Calculated properties

HSE06 hybrid DFT gives C15H18N4O2 (P-1) a calculated band gap of 4.61 eV.
r2SCAN meta-GGA gives Sr2AgPtO6 (P2_1/c) a vibrational free energy (50 K) of 51 meV/atom, a vibrational free energy (100 K) of 48 meV/atom, a vibrational free energy (200 K) of 35 meV/atom, a vibrational free energy (298 K) of 13 meV/atom, a vibrational free energy (600 K) of -93 meV/atom and a vibrational free energy (1000 K) of -290 meV/atom.
r2SCAN+rVV10 gives Y3Sb2Te (Immm) a shear modulus of 41 GPa and a Young's modulus of 102 GPa.
r2SCAN meta-GGA gives Na2US3 (C2/m) a magnetic moment of 0.33 μB per atom.
r2SCAN+U gives the (010) surface plane of SnVO(PO4) (P-1) (half a layer of O termination above V, from the bulk band edges) a surface ionization energy of 5.45 eV.
r2SCAN meta-GGA predicts that the (11-20) surface plane of Sr7MgAl12O24Se2 (R3m) has a surface ionization energy of 4.46 eV.
r2SCAN meta-GGA gives VRhSn (F-43m) (fixed TaRhSn cell) a mean distance to the nearest neighbour of 2.668 Å and a mean distance from the V site to its 4 nearest neighbours of 2.668 Å.
r2SCAN meta-GGA predicts that YVMnSi2 (I-4m2) has a resistivity times mean free path along worst axis of 30.1 ×10⁻¹⁶ Ω m² and a spin polarisation of current of 2 %.
r2SCAN meta-GGA predicts that LaMgNiZn2 (Imm2) has an electrons per atom (filled shells, La 5d) of 2.7, a band centre from the Fermi level (filled shells, La 5d) of -2.09 eV, an electrons per atom (filled shells, La 4f) of 0.2, a band centre from the Fermi level (filled shells, La 4f) of -1.34 eV, an electrons per atom (filled shells, Ni 3d) of 9.0 and a band centre from the Fermi level (filled shells, Ni 3d) of -1.71 eV.
r2SCAN+rVV10 predicts that SrLaSeS (R3m) has a quadrupole coupling size (La) of 0.378 MHz, a highest NQR line (La) of 0.081 MHz, a field gradient Vzz (Se) of 0.94 ×10²¹ V/m², a field gradient's asymmetry (Se) of 0.00, a field gradient Vzz (S) of -0.24 ×10²¹ V/m² and a field gradient's asymmetry (S) of 0.00.
r2SCAN+U predicts that Mn2NbV3(PO4)6 (P1) has a mean Bader charge (Mn) of 1.63 e, a mean Bader charge (Nb) of 2.98 e, a mean Bader charge (V) of 2.08 e, a mean Bader charge (P) of 3.90 e and a mean Bader charge (O) of -1.50 e.
r2SCAN meta-GGA predicts that LaCuSn (P63/mmc) has a phonon-limited resistivity at 300 K of 33.0 μΩ cm.
r2SCAN meta-GGA gives Rb5NpO6 (C2/m) an elastic constant (C11) of 70.6 GPa, an elastic constant (C12) of 28.9 GPa, an elastic constant (C13) of 21.9 GPa, an elastic constant (C22) of 62.9 GPa, an elastic constant (C23) of 9.5 GPa and an elastic constant (C33) of 71.8 GPa.
r2SCAN meta-GGA gives Sc4MgAu5 (P4/mmm) a resistivity times mean free path along worst axis of 14.2 ×10⁻¹⁶ Ω m².
optPBE-vdW gives ordered CaAl1.5Ga2.5 (Amm2) (ε_biax = +2% in the (010) plane) a volume of 21.7 Å³ per atom.
r2SCAN+rVV10 gives rhombohedral InSe(0001) covered by TaB2(0001) a shortest distance across of 2.52 Å and an interface dipole of -0.20 eV.
r2SCAN meta-GGA gives TaRuAs (P-6m2) a unscreened plasma energy of free electrons of 3.68 eV, a least unscreened plasma energy over polarisations of 3.59 eV, a lowest plasmon of 23.02 eV, a sunlight absorbed by an opaque piece of 44 %, a daylight through a 10 nm film of 15 % and a width of hyperbolic range of 0.00 eV.
In experiments on unstrained AgAlS2 (chalcopyrite, I-42d), the refractive index is 2.3. DFT (PBEsol) predicts that AgAlS2 (P3m1) (+0.75% biaxial strain in the (11-20) plane) has a lowest optical phonon at the zone centre (negative if imaginary) of 41.75 cm⁻¹, a mean electronic relative permittivity of 8.037 and a long-wavelength refractive index (mean over directions) of 2.835.
r2SCAN+rVV10 gives tetragonal BaTiO3(100) covered by PtSi(100) a shortest distance across of 1.67 Å and an interface dipole of 0.72 eV.
HSE03 predicts that Bi4Se3O4 (Amm2) has a calculated smallest direct gap of 1.439 eV.
DFT (PBEsol) gives CdO (cadmium oxide) (Fm-3m) (uniaxial strain ε = +0.75% along [001]) a lowest optical phonon at the zone centre (negative if imaginary) of 237.1 cm⁻¹.
HSE06 hybrid DFT predicts that PbIn2S4 (Pnma) has a calculated band gap of 2.14 eV.
r2SCAN with HSE06 band edges gives Li_Zn in Zn3SeS2 (Cc) (4a (0.02, 0.24, 0.5), allowed μi giving the lowest defect ΔHf) a formation energy with Fermi level at valence band top (charge +1) of 1.79 eV, a formation energy with Fermi level at valence band top (charge 0) of 1.34 eV and a formation energy with Fermi level at valence band top (charge -1) of 1.43 eV.
r2SCAN+U+rVV10 predicts that FeSnF6·6H2O (R-3) has an other spins edge below the valence band top of 1.65 eV and an other spins edge above the conduction band bottom of 0.04 eV.
r2SCAN meta-GGA predicts that LaCoPdGe2 (I-4m2) has a nearest neighbours (Co–Ge) of 2.47 Å, a nearest neighbours (Pd–Ge) of 2.47 Å and a nearest neighbours (La–Ge) of 3.29 Å.
r2SCAN with spin–orbit coupling predicts that Ba2InSbS5 (Cmc21) has a undoped Seebeck coefficient (900 K) of -202 μV/K.
r2SCAN+rVV10 predicts that amorphous germanium-antimony-selenium (38 at.% Ge, 27 at.% Sb and 35 at.% Se) (remark: a learned potential made the glass) has a density of 5.239 g/cm³, a Young's modulus of 33.619 GPa, a mean coordination of 3.100, a mean bond length of 2.586 Å and a formation energy of -0.029 eV/atom.
r2SCAN meta-GGA gives ZnCrPa2O8 (C2/m) a Curie Weiss temperature of -5.1 K.
r2SCAN meta-GGA gives Ca4GeS5 (I4) a calculated band gap of 2.46 eV.
r2SCAN meta-GGA gives YIrSb (Pnma) a field gradient Vzz (Y) of 0.61 ×10²¹ V/m², a field gradient Vzz (Sb) of 7.40 ×10²¹ V/m², a field gradient's asymmetry (Sb) of 0.32, a quadrupole coupling size (Sb) of 97.2 MHz and a highest NQR line (Sb) of 28.6 MHz.
r2SCAN meta-GGA predicts that Hf2IrPt (Cmcm) has a reflectance (450 nm) of 42 %, a reflectance (550 nm) of 50 %, a reflectance (633 nm) of 51 % and a reflectance (650 nm) of 52 %.
r2SCAN+rVV10 predicts that WSb2F (P4/nmm) has a formation energy of -0.14 eV per atom.